{"formula": "SrNiSiN", "sg": "P4/nmm", "case": "fixed SrNiGeN cell", "xc": "PBEsol+DMFT", "Sommerfeld coefficient [mJ/(mol K²)]": 3.548}
{"formula": "Y7Co6Al7", "sg": "P4/mbm", "xc": "r²SCAN", "ΔE_hull [meV per atom]": 0.0, "energy of cohesion [eV/atom]": 4.52, "N(E_F) [per eV per atom]": 0.48, "γ_band [mJ/(mol K²)]": 22.6, "density ρ [g cm⁻³]": 5.18}
{"formula": "BaMgSnSb2", "sg": "Cmc2_1", "xc": "r2SCAN+rVV10", "C_V at 50 K [J/(mol K)]": 65.5, "C_V at 100 K [J/(mol K)]": 99.5, "C_V at 200 K [J/(mol K)]": 117.0, "C_V at 298 K [J/(mol K)]": 121.0, "C_V at 600 K [J/(mol K)]": 124.0, "C_V at 1000 K [J/(mol K)]": 124.5}
{"formula": "BaNiGa2", "sg": "P21/m", "xc": "PBEsol+DMFT", "Sommerfeld coefficient [mJ/(mol K²)]": 5.676}
{"formula": "calcium nickel nitride (CaNiN)", "sg": "P4/mmm", "case": "-1.6% [001] uniaxial strain", "xc": "PBEsol+DMFT", "Sommerfeld coefficient [mJ/(mol K²)]": 4.458}
{"formula": "LaAgOS", "sg": "P4/nmm", "xc": "r²SCAN", "vib. entropy (50 K) [J/(mol K)]": 20.4, "vib. entropy (100 K) [J/(mol K)]": 51.6, "vib. entropy (200 K) [J/(mol K)]": 101.2, "vib. entropy (298 K) [J/(mol K)]": 136.0, "vib. entropy (600 K) [J/(mol K)]": 202.0, "vib. entropy (1000 K) [J/(mol K)]": 252.4}
{"formula": "melt-quenched amorphous Ti0.73Al0.27O1.87", "xc": "r2SCAN+rVV10", "remark": "a learned potential made the glass", "phonon contribution to the entropy at 300 K [k_B per atom]": 1.91, "zero-point energy (ZPE) [meV per atom]": 79.0}
{"formula": "MgMoCu2", "sg": "P4/mmm", "xc": "PET-OMAD-S (machine-learned potential)", "minimum optical phonon frequency ω_min at the Γ point (imaginary modes negative) [cm-1]": 135.9, "directionally averaged linear coefficient of thermal expansion (CTE) at 300 K [×10⁻⁶ K⁻¹]": 13.53, "heat-capacity-weighted average of the mode Grüneisen parameters at 300 K": 1.941, "C_p(300 K) [J/(mol K)]": 95.24, "S(298.15 K) [J/(mol K)]": 126.80}